cupric selenate (Pnma) by r2SCAN and HSE06 => optical dielectric constant 3.36, ionic dielectric constant 4.05, index of refraction 1.83, birefringence Δn 0.025, reflectance in the transparent region below the gap 0.086, high-frequency polarizability α_∞ 7.82 Å³ per formula unit
Dy₈CoGa₃ (P6₃mc) by r²SCAN => d_NN(Dy–Co) 2.66 Å, d_NN(Dy–Ga) 2.92 Å
CrFe₇ (Fm3̄m) by r²SCAN => CIE L* 81, colour parameter a* -3, b* 3, metric chroma C*_ab 5
orthorhombic Ba₃P₄(010) on orthorhombic Cu₂CdSiS₄(010) by r2SCAN+rVV10 => work per unit area to separate the interface into two free surfaces 0.668 J m⁻², minimum distance across the interface d_min 2.22 Å, interfacial dipole energy -1.04 eV